Computed values

Ag2In2GeSe6 (Cc, monoclinic) by vdW-DF-cx -> volume of the conventional unit cell (44 atoms) 1128 Å³